## Ag3Cu3V2Te8 (#160), temperature: 600, carriers: electrons, doping: 19
AMSET, without screening, in r²SCAN with spin-orbit coupling results
Seebeck coefficient calculated with AMSET at 600 K and an electron concentration of 10¹⁹ cm⁻³: -625 μV K⁻¹

## thallium bismuth sulfide (#166), temperature: 600, bands: hse06, carriers: electrons, doping: 19
AMSET without the carriers' screening of phonons (r²SCAN's bands fitted to HSE06's, with spin-orbit coupling) results
Seebeck coefficient calculated with AMSET at 600 K and an electron concentration of 10¹⁹ cm⁻³: -187 μV K⁻¹
peak n-type thermoelectric power factor S²σ at 600 K from AMSET: 10.0 μW/(cm K²)
AMSET-calculated best-axis power factor (PF) at 600 K, maximized over electron concentration: 10.5 μW/(cm K²)
n-type power factor anisotropy at 600 K (AMSET, best-axis peak over worst-axis value at the same doping): 1.0
maximum figure of merit zT under electron doping at 600 K using an assumed lattice thermal conductivity: 0.28